Simulation summary

Calculations on Au$_2$AgMg in I4/mmm with r2SCAN yield an E$_{hull}$ of 5 meV/atom, a cohesive energy of 3.21 eV atom⁻¹, a DOS at the Fermi level of 0.26 per eV per atom, a band value of the electronic specific heat coefficient of 2.48 mJ/(mol K²), a crystal density of 12.61 g/cm^3 and a formation energy with SOC of -0.360 eV atom⁻¹. Calculations on BiIn$_2$Ag$_9$ in P4/mmm with r2SCAN yield an E$_{hull}$ of 43 meV/atom, a cohesive energy of 2.74 eV atom⁻¹, a DOS at the Fermi level of 0.28 per eV per atom, a band value of the electronic specific heat coefficient of 7.9 mJ/(mol K²), a crystal density of 10.24 g/cm^3 and a formation energy with SOC of 0.012 eV atom⁻¹. Calculations on In$_3$YSr$_2$ in Cmmm with r2SCAN yield an E$_{hull}$ of 33 meV/atom, a cohesive energy of 3.03 eV atom⁻¹, a DOS at the Fermi level of 0.49 per eV per atom, a band value of the electronic specific heat coefficient of 6.90 mJ/(mol K²) and a crystal density of 5.46 g/cm^3. Calculations on AuPdCa$_2$P$_2$ in P$\bar{6}$m2 with r2SCAN yield an E$_{hull}$ of 0.0 meV/atom, a cohesive energy of 4.16 eV atom⁻¹, a DOS at the Fermi level of 0.17 per eV per atom, a band value of the electronic specific heat coefficient of 2.40 mJ/(mol K²), a crystal density of 6.05 g/cm^3 and a formation energy with SOC of -1.087 eV atom⁻¹. With r2SCAN, we obtain for AgTi$_2$N in Cmcm an E$_{hull}$ of 65 meV/atom, a cohesive energy of 5.28 eV atom⁻¹, a DOS at the Fermi level of 0.45 per eV per atom, a band value of the electronic specific heat coefficient of 4.24 mJ/(mol K²) and a crystal density of 6.72 g/cm^3. With r2SCAN, we obtain for Mg6Pt2Ag in P-3m1 an E$_{hull}$ of 67 meV/atom, a cohesive energy of 3.22 eV atom⁻¹, a DOS at the Fermi level of 0.35 per eV per atom, a band value of the electronic specific heat coefficient of 7.38 mJ/(mol K²), a crystal density of 6.76 g/cm^3 and a formation energy with SOC of -0.486 eV atom⁻¹. With r2SCAN, we obtain for Ga$_9$Ni$_2$Sc$_3$ in Immm an E$_{hull}$ of 29 meV/atom, a cohesive energy of 3.89 eV atom⁻¹, a DOS at the Fermi level of 0.34 per eV per atom, a band value of the electronic specific heat coefficient of 11.3 mJ/(mol K²) and a crystal density of 6.54 g/cm^3. With r2SCAN, we obtain for PtPdZrSc in F$\bar{4}$3m an E$_{hull}$ of 91 meV/atom, a cohesive energy of 5.84 eV atom⁻¹, a DOS at the Fermi level of 0.81 per eV per atom, a band value of the electronic specific heat coefficient of 7.60 mJ/(mol K²), a crystal density of 9.97 g/cm^3 and a formation energy with SOC of -0.960 eV atom⁻¹. With r2SCAN+rVV10, we obtain for GaRhBa in P4/nmm an E$_{hull}$ of 0.0 meV/atom, a cohesive energy of 4.33 eV atom⁻¹, a DOS at the Fermi level of 0.18 per eV per atom, a band value of the electronic specific heat coefficient of 1.26 mJ/(mol K²) and a crystal density of 6.52 g/cm^3. Calculations on Nb13Pd3 in Amm2 with r2SCAN yield an E$_{hull}$ of 35 meV/atom, a cohesive energy of 6.11 eV atom⁻¹, a DOS at the Fermi level of 0.84 per eV per atom, a band value of the electronic specific heat coefficient of 31.7 mJ/(mol K²) and a crystal density of 9.09 g/cm^3. With r2SCAN+U, we obtain for W$_3$BaO$_9$ in Pmma an E$_{hull}$ of 7 meV/atom, a DOS at the Fermi level of 0.09 per eV per atom, a band value of the electronic specific heat coefficient of 2.9 mJ/(mol K²), a crystal density of 7.56 g/cm^3 and a DOS at E$_F$ with SOC of 0.10 per eV per atom. Calculations on V13Fe3 in Amm2 with r2SCAN yield an E$_{hull}$ of 23 meV/atom, a cohesive energy of 4.71 eV atom⁻¹, a DOS at the Fermi level of 0.88 per eV per atom, a band value of the electronic specific heat coefficient of 33.0 mJ/(mol K²) and a crystal density of 6.77 g/cm^3. With r2SCAN+rVV10, we obtain for Pu$_3$BiTl$_3$Se$_8$ in R$\bar{3}$m an E$_{hull}$ of 29 meV/atom, a cohesive energy of 4.00 eV atom⁻¹, a DOS at the Fermi level of 0.74 per eV per atom, a band value of the electronic specific heat coefficient of 26.2 mJ/(mol K²), a crystal density of 7.80 g/cm^3 and a formation energy with SOC of -1.129 eV atom⁻¹. With r2SCAN, we obtain for InIr$_3$B$_2$ in Pmma an E$_{hull}$ of 57 meV/atom, a cohesive energy of 6.25 eV atom⁻¹, a DOS at the Fermi level of 0.29 per eV per atom, a band value of the electronic specific heat coefficient of 4.08 mJ/(mol K²), a crystal density of 15.43 g/cm^3 and a formation energy with SOC of -0.200 eV atom⁻¹. With r2SCAN, we obtain for Au$_3$Cr in P6$_3$/mmc an E$_{hull}$ of 15 meV/atom, a cohesive energy of 3.52 eV atom⁻¹, a DOS at the Fermi level of 0.27 per eV per atom, a band value of the electronic specific heat coefficient of 2.56 mJ/(mol K²), a crystal density of 15.64 g/cm^3 and a formation energy with SOC of -0.086 eV atom⁻¹. Calculations on Co$_2$Ho$_3$Ge$_4$ in C2/m with r2SCAN yield an E$_{hull}$ of 8 meV/atom, a DOS at the Fermi level of 0.46 per eV per atom, a band value of the electronic specific heat coefficient of 9.81 mJ/(mol K²), a crystal density of 9.05 g/cm^3 and a net non-4f magnetic moment of 0.00 μB per formula unit.